Computed values

1. orthorhombic Ge4Sc5 (Pnma): r2SCAN Cv (T = 50 K) 50.4 J/(mol K), Cv (T = 100 K) 135.0 J/(mol K), Cv (T = 200 K) 194.4 J/(mol K), Cv (T = 298 K) 210.6 J/(mol K), Cv (T = 600 K) 220.5 J/(mol K), Cv (T = 1000 K) 223.2 J/(mol K)
2. Ni2In3 IMC: r2SCAN relative formation volume -11.9 %, formation enthalpy ΔH_f -107.5 kJ/mol, energy relative to the lowest-energy decomposition products -10.0 kJ/mol, Young's modulus E 143 GPa, incompressibility 109 GPa, shear modulus 56 GPa
3. glassy C0.56B0.3N0.14 (mass density 2.801 g cm⁻³): r2SCAN+rVV10 (remark: a learned potential made the glass) vibrational contribution to the entropy at 300 K 0.647 k_B per atom, E_ZPE 153 meV atom⁻¹
4. cubic Co4NbTa (F-43m): r2SCAN E above hull 24 meV atom⁻¹, cohesive energy of the solid 5.64 eV per atom, total density of states (TDOS) at E_F 0.63 per eV per atom, Sommerfeld constant without mass enhancement 8.88 mJ/(mol K²), ρ_calc 10.93 g/cm^3, DFT+SOC formation energy -0.089 eV per atom
5. monoclinic SbZr5 (C2/m): r2SCAN E above hull 92 meV atom⁻¹, cohesive energy of the solid 5.46 eV per atom, total density of states (TDOS) at E_F 0.97 per eV per atom, Sommerfeld constant without mass enhancement 13.74 mJ/(mol K²), ρ_calc 7.03 g/cm^3, DFT+SOC formation energy -0.292 eV per atom
6. trigonal Ba3O9Ta2V (P-3m1): r2SCAN+U Cv (T = 50 K) 60 J/(mol K), Cv (T = 100 K) 146 J/(mol K), Cv (T = 200 K) 252 J/(mol K), Cv (T = 298 K) 303 J/(mol K), Cv (T = 600 K) 352 J/(mol K), Cv (T = 1000 K) 366 J/(mol K)
7. orthorhombic MgRu2Se5 (Pmn21): PET-MAD, harmonic, on a structure that the potential relaxed and DFT didn't upper-to-lower edge frequency ratio of the lowest phonon band gap (machine-learning potential, 1 if no gap) 1, ZPE (MLIP) 35.1 meV atom⁻¹, vibrational entropy at 298 K from a machine-learning potential 240.0 J/(mol K)
8. Ca5Rh19P12 (P-62m): r2SCAN E above hull 0.0 meV atom⁻¹, cohesive energy of the solid 5.32 eV per atom, total density of states (TDOS) at E_F 0.59 per eV per atom, Sommerfeld constant without mass enhancement 50.4 mJ/(mol K²), ρ_calc 7.83 g/cm^3
9. orthorhombic IrMn5V6 (Immm): r2SCAN E above hull 33 meV atom⁻¹, cohesive energy of the solid 4.56 eV per atom, total density of states (TDOS) at E_F 0.53 per eV per atom, Sommerfeld constant without mass enhancement 14.9 mJ/(mol K²), ρ_calc 7.89 g/cm^3, DFT+SOC formation energy -0.283 eV per atom
10. orthorhombic GeNiPt2 (Fmmm): r2SCAN Cv (T = 50 K) 37.2 J/(mol K), Cv (T = 100 K) 71.2 J/(mol K), Cv (T = 200 K) 90.8 J/(mol K), Cv (T = 298 K) 95.6 J/(mol K), Cv (T = 600 K) 98.8 J/(mol K), Cv (T = 1000 K) 99.2 J/(mol K)
11. triclinic MoPt4Rh4 (P1): r2SCAN E above hull 39 meV atom⁻¹, cohesive energy of the solid 5.74 eV per atom, total density of states (TDOS) at E_F 1.05 per eV per atom, Sommerfeld constant without mass enhancement 22.14 mJ/(mol K²), ρ_calc 16.34 g/cm^3, DFT+SOC formation energy -0.168 eV per atom
12. BaVC (P4/nmm): PET-OMat, harmonic, on a structure that the potential relaxed and DFT didn't upper-to-lower edge frequency ratio of the lowest phonon band gap (machine-learning potential, 1 if no gap) 1.26, ZPE (MLIP) 56.5 meV atom⁻¹, vibrational entropy at 298 K from a machine-learning potential 90.3 J/(mol K)